Crystal	Symmetry	Case	Functional	Remark	Result
Cd3Zn4S7	Cm	neutral Zn vacancy (site 2 of 4), 28-atom cell	hybrid DFT (HSE06)	doubtful	total spin magnetic moment of the cell 2 μ_B
Mg<sub>5</sub>NiPt<sub>4</sub> intermetallic	#123	-	DFT (r2SCAN)	-	free-carrier plasma frequency 6.64 eV; r.m.s. Fermi speed 11.0 ×10⁵ m/s; bulk resistivity × electron mean free path 12.9 ×10⁻¹⁶ Ω m²; minimum plasma frequency 6.36 eV; largest intraband plasma frequency 7.16 eV; ρ<sub>0λ</sub> along the best axis 10.9 ×10⁻¹⁶ Ω m²
BiSnO<sub>2</sub>I	#107	-	DD-r2SCANH	-	theoretical direct band gap 2.902 eV
Os contact on c-BN (001)	-	-	DFT (r2SCAN)	-	interface energy 5.37 J m⁻²
Mg<sub>2</sub>SrAs<sub>2</sub>O<sub>8</sub>	#148	-	DFT (r2SCAN)	-	lowest ω<sub>opt</sub>(Γ) (< 0 if imaginary) 62.47 cm-1; ε<sub>∞</sub> (isotropic average) 3.015; long-wavelength index of refraction (isotropic average) 1.736; n<sub>e</sub> − n<sub>o</sub> -0.015
Ga<sub>x</sub>In<sub>1−x</sub>Sb (x = 0.622)	#216	chemically disordered alloy	hybrid DFT (HSE06)	-	E<sub>c</sub>(L) − E<sub>VBM</sub> 1.00 eV
Ti2FeCoRh2Al2	P-4m2	-	DFT (r2SCAN)	-	Rh 4d electron count per atom (filled states) 8.3; rhodium 4d band centre (filled states only, Fermi level at zero) -3.72 eV; Al 3p electron count per atom (filled states) 2.5; aluminum 3p band centre (filled states only, Fermi level at zero) -3.68 eV
TiCo<sub>4</sub>Si<sub>2</sub> (titanium cobalt silicide)	#136	-	DFT (r2SCAN)	-	unscreened Drude plasma energy 3.02 eV; lowest volume plasmon energy E<sub>p</sub> 19.24 eV; solar-weighted absorptance of an optically thick sample 41 %; visible light transmission (VLT) through a 10 nm film 17 %; spectral extent of optical hyperbolicity 0.00 eV; average interband contribution to Im(ε) in the 800–2500 nm range 39
KErMo<sub>2</sub>O<sub>8</sub> (potassium erbium molybdenum oxide)	#60	-	DFT (r2SCAN)	-	O 2p electron count per atom (filled states) 4.8; occupied O 2p band centre relative to the VBM -2.07 eV
YCuO<sub>2</sub> (yttrium copper oxide)	#123	-	the RPA on formation and cohesion (on r2SCAN's orbitals)	-	cohesive energy in the random-phase approximation 5.33 eV per atom; E<sub>f</sub> (RPA) -2.22 eV per atom
Cu<sub>2</sub>MnCl<sub>5</sub> (copper manganese chloride)	#8	-	hybrid DFT (HSE06)	-	largest unsigned sphere-projected magnetic moment among manganese sites 4.35 μ_B; largest unsigned sphere-projected magnetic moment among copper sites 0.35 μ_B; largest unsigned sphere-projected magnetic moment among chlorine sites 0.11 μ_B
Mg<sub>2</sub>RuGe (magnesium ruthenium germanide)	#194	-	DFT (r2SCAN)	-	⟨V<sub>Bader</sub>⟩(Mg) 6.7 Å³; ⟨V<sub>Bader</sub>⟩(Ru) 33.6 Å³; ⟨V<sub>Bader</sub>⟩(Ge) 22.9 Å³